compound	symmetry	case	theory	remark	result
monoclinic PdP₄	P2₁/c	-	r²SCAN	-	avg. Bader charge (Pd) 0.05 e; avg. Bader charge (P) -0.01 e
monoclinic SrCa₅P₃At₃	Cm	at a pressure of 6 GPa	r²SCAN	-	wavenumber of the lowest-lying optical phonon at the Brillouin zone centre (negative if imaginary) 64.21 cm^-1; orientationally averaged electronic relative permittivity ε_r,∞ 6.168; directionally averaged long-wavelength refractive index 2.483
B-Nb₂O₅	-	Cr-on-Nb substitution (Cr_Nb)	r²SCAN with HSE06 band edges	-	number of singly occupied orbitals in the +1 charge state 0.00; number of singly occupied orbitals in the 0 charge state 1; number of singly occupied orbitals in the -1 charge state 2; number of singly occupied orbitals in the -2 charge state 3
orthorhombic RuGa₂	Fddd	at a pressure of 4.5 GPa	LDA	-	volume per atom 13.3 Å^3/atom
tetragonal Sr₁₉O₁₈(O₂)₂	P4/mmm	-	r²SCAN	-	D_calc 4.71 g cm⁻³; cohesive energy of the solid 5.09 eV atom⁻¹
AlH2Cl3	Cmcm	-	HSE06	-	calculated band gap 5.73 eV
NiAs-type TiAs	P63/mmc	-	MACE-MPA-0 (machine-learned potential)	-	volume per atom 18.1 Å^3/atom
monoclinic RaPb₅S₆	C2/m	-	r²SCAN+rVV10	-	avg. Bader charge (Ra) 1.49 e; avg. Bader charge (Pb) 1.04 e; avg. Bader charge (S) -1.12 e
orthorhombic Ca₂Ag₃Ge	Fmmm	-	r²SCAN	-	hyperbolic bandwidth 0.00 eV; average imaginary part of the interband relative permittivity (800–2500 nm) 35
monoclinic La₂RhSn₃	Cm	-	r²SCAN	-	calculated SOC-corrected band gap 0.00 eV
MgGa2S4	I-4	-	r²SCAN shifted to the HSE06 gap	-	refractive index in the long-wavelength limit 2.21; ε_∞ 4.90; n(589 nm) 2.30; long-wavelength Δn 0.009; birefringence Δn at 589 nm 0.014; V_d 20
AgMgCr4Se8	F-43m	at 300 K	r²SCAN	metallic, and in good metals electrons carry most of the heat; the lattice part leaves out scattering by electrons, so may be too high	κ_L 5.4 W/m·K; lattice thermal conductivity without isotope scattering 5.5 W/m·K; lattice thermal conductivity at a crystallite size of 100 nm 2.6 W/m·K; phononic thermal diffusivity 3.0 mm²/s; C_V 1.78 MJ/(m³ K); heat-capacity-weighted anharmonic phonon linewidth as a percentage of frequency 1.1